Simulation summary

Formula	Space group	System	Functional	Remark	Result	experimental value
NiFeGeO₄	Fd3̄m, no. 227	random substitutional alloy	r2SCAN+U	-	mean separation between nearest-neighbor nickel and oxygen atoms 2.08 Å; mean separation between nearest-neighbor iron and oxygen atoms 2.12 Å	-
rhombohedral Sn₃CoNa₃S₈	R3̄m, no. 166	-	r²SCAN	-	magnitude of the Co spin magnetic moment with spin-orbit coupling 2.25 μ_B	-
Ca2Cu6As5	I4/mmm	-	r²SCAN	-	crystal density 6.27 g cm⁻³; energy relative to the most stable decomposition products 21 meV/atom; crystal binding energy relative to isolated atoms 3.66 eV/atom; density of states at the Fermi energy 0.22 per eV per atom	-
rhombohedral La₂SrBaN₂O₂	R3m, no. 160	1 + 1 superlattice	MACE-MPA-0+D3(BJ) (machine-learned potential)	-	formation energy -2.15 eV/atom	-
orthorhombic ZrGeO₄ (zirconium germanate)	Cmmm, no. 65	-3% biaxial strain in the (001) plane	GGA-PBEsol	-	lowest ω_opt(Γ) (< 0 if imaginary) 67.89 cm⁻¹; one-third of the trace of the high-frequency dielectric tensor 4.924; n_avg (long-wavelength limit, mean over directions) 2.219	-
hexagonal Ni₃C (nickel carbide)	P6₃22, no. 182	-	SevenNet-l3i5 (machine-learned potential)	-	relative energy vs. the R3̄c polymorph 11.58 meV/atom	-
triclinic TiCuPSe₅	P1̄, no. 2	-	HSE	-	computed Eg^dir 0.95 eV; computed Eg^SOC 0.93 eV	-
monoclinic C₁₀H₄F₂I₂N₂	C2/c, no. 15	-	r2SCAN+rVV10	-	shortest C–H bond length 1.08 Å; shortest C–N bond length 1.31 Å; shortest C–F bond length 1.34 Å; dNN(C–C) 1.38 Å; shortest C–I bond length 2.09 Å	-
TiGe2O6	C2/c	V on Ti's site	r2SCAN with HSE06 band edges	-	0–0 transition energy for hole capture starting from charge state 0 2.69 eV; reorganization energy for hole capture by the q = 0 defect 1.09 eV; average phonon energy ⟨ħω⟩ for hole trapping at a defect of charge 0 65 meV; crossing-point barrier for nonradiative multiphonon hole capture by the center in charge state 0 0.58 eV; vertical emission energy for radiative hole capture by the 0 state 1.60 eV; PL band width W(300 K) for hole capture by the 0 state 0.68 eV	-
orthorhombic Zn₃PtCa₄	Pmm2, no. 25	-	r²SCAN	-	shortest Pt–Zn bond length 2.56 Å; dNN(Zn–Zn) 2.58 Å; shortest Ca–Pt bond length 3.00 Å; shortest Ca–Zn bond length 3.04 Å	-
α-calcium chromite	-	at 600 K	r2SCAN+U	-	lattice contribution to the thermal conductivity along a within one grain of size 100 nm 7.9 W/mK; lattice thermal conductivity κL of an individual 100 nm crystallite along the b axis 3.8 W/mK; c-axis lattice thermal conductivity of a single 100 nm grain 7.8 W/mK	-
silicon-I	-	Au_Si-Sb_Si pair	HSE	-	total magnetic moment in charge state +1 1 μ_B; total magnetic moment in charge state -1 1 μ_B	-
tetragonal SnAlAg₆Mg₈	I4/mmm, no. 139	-	r²SCAN	-	density of electronic states g(E) within roughly 0.4 eV on either side of the Fermi level 0.289 states/eV per atom	-
amorphous InGaZnO4	-	interstitial N, mean over sites	HSE	this method failed its lab check; a learned potential made the glass	trap level Et − Ev (1+/0) 1.95 eV; trap depth Ec − Et (1+/0) 0.74 eV; trap level Et − Ev (0/1−) 2.41 eV; trap depth Ec − Et (0/1−) 0.28 eV; trap level Et − Ev (1+/1−) 2.18 eV; trap depth Ec − Et (1+/1−) 0.51 eV	-
rhombohedral Cr₈Mn₃NiS₁₆	R3m, no. 160	-	r²SCAN	-	pressure derivative of the band gap -23.3 meV/GPa; computed band gap volume deformation potential 2.07 eV; volume dependence of the magnetic moment, ∂ln m/∂ln V 0.38; bulk modulus 88.7 GPa	-
hexagonal In₃AuLa₃Ge₂	P6̄2m, no. 189	-	r²SCAN	metallic, and in good metals electrons carry most of the heat	Pugh's ductility index (B/G) 2.36; longitudinal sound velocity vL 3.65 km s⁻¹; transverse sound velocity 1.90 km s⁻¹; mean acoustic wave velocity 2.13 km s⁻¹; Debye characteristic temperature 215 K; glass limit of κ_lat 0.48 W/mK	-
Ba2SrMg2P4	C2/m	-	PET-OMAD-S (machine-learned potential)	-	compression modulus 45 GPa	-
Ti6RhAu	Pm-3	-	r²SCAN	-	dNN(Ti–Ti) 2.50 Å; shortest Ti–Rh bond length 2.82 Å; shortest Ti–Au bond length 2.83 Å	-
cubic Hg₄Pt	Im3̄m, no. 229	valence-band holes	r2SCAN+SOC	The undoped crystal's own electrons and holes change the coefficient by 10 μV/K or more up to 10²¹ per cm³ at 300 K, up to 10²¹ at 600 K and up to 10²¹ at 900 K, and the second set's often at heavier doping and lower temperature too. Those values hang on the overlap, and on giving electrons and holes the same relaxation time. HSE06 gives these bands no gap	Seebeck coefficient S at T = 600 K and doping concentration 1e+18 cm⁻³ 32 μV/K; Seebeck coefficient S at T = 600 K and doping concentration 1e+19 cm⁻³ 32 μV/K; Seebeck coefficient S at T = 600 K and doping concentration 1e+20 cm⁻³ 32 μV/K; Seebeck coefficient S at T = 600 K and doping concentration 1e+21 cm⁻³ 24 μV/K	-
GaP (110) grown on GdGaO₃ (001)	-	-	r2SCAN+rVV10	-	work of separation 1.55 J m-2; shortest nearest-neighbour distance across the interface 1.98 Å; interface dipole (ID) 1.07 eV	-
LiTiF5	C2/c	interstitial H	r2SCAN with HSE06 band edges	-	PL band width W(300 K) for hole capture by the 0 state 0.62 eV	-
ZnAlAsS	R3m	-	WC	without LO-TO splitting	highest-frequency Γ mode without LO–TO splitting 408 cm⁻¹	-
hexagonal SnV₄GeN₂	P6̄m2, no. 187	-	r²SCAN	-	ρλ product along the least favorable axis 44.5 ×10⁻¹⁶ Ω m²; spin polarization P of the electric current -12 %	-
orthorhombic RhCoCsF₆	Imma, no. 74	-	r2SCAN+U	-	average partial charge on cesium by Bader partitioning 0.95 e; average partial charge on cobalt by Bader partitioning 1.57 e; average partial charge on rhodium by Bader partitioning 1.68 e; average partial charge on fluorine by Bader partitioning -0.70 e	-
wadeite-type potassium tetrasilicate	-	-	r²SCAN	-	magnetic moment per atom 0.00 μ_B/atom	-
trigonal GaFe₈	P3̄m1, no. 164	(011̄2) slab	r²SCAN	-	γ_surf 2.36 J m-2	-
hexagonal Li₉Mg₃P₄O₁₆F₃	P6₃, no. 173	-	r²SCAN	-	electric field gradient (EFG) Vzz at magnesium nuclei -0.68 ×10²¹ V/m²; ηQ(Mg) 0.37; Mg quadrupolar coupling magnitude 3.28 MHz; Mg NQR frequency ν_NQR (highest line) 0.959 MHz; electric field gradient (EFG) Vzz at fluorine nuclei 3.26 ×10²¹ V/m²; ηQ(F) 0.53	-
tetragonal RhPt₂Fe	I4̄m2, no. 119	at 4 GPa	GGA-PBEsol	-	lowest ω_opt(Γ) (< 0 if imaginary) 126.7 cm⁻¹	-
SiLiBOx glass (Si:Li:B = 69:24:7)	-	-	r2SCAN with HSE06's shift	a learned potential made the glass	computed optical gap E_opt from Tauc extrapolation 7.143 eV; n at 633 nm 1.478	-
tetragonal ZnPtMg₂Ba	I4mm, no. 107	-	r²SCAN	-	electric field gradient (EFG) Vzz at barium nuclei 5.55 ×10²¹ V/m²; ηQ(Ba) 0.00; Ba quadrupolar coupling magnitude 31.7 MHz; Ba NQR frequency ν_NQR (highest line) 15.8 MHz; electric field gradient (EFG) Vzz at magnesium nuclei -1.07 ×10²¹ V/m²; ηQ(Mg) 0.55	-
orthorhombic Cu₂OCl₂	Fddd, no. 70	-	r2SCAN+U	-	max. atomic-sphere spin moment ms 0.62 μ_B; energy of the lowest competing magnetic order relative to the lowest altermagnetic order -3.1 meV per magnetic atom	ordered moment = 0.64 μB (for Cu, powder neutron diffraction)
trigonal AgCu₂SrSb₂	P3̄m1, no. 164	-	r²SCAN	-	spectral position of the reflectivity minimum 700 nm; R at the reflectance dip 30 %	-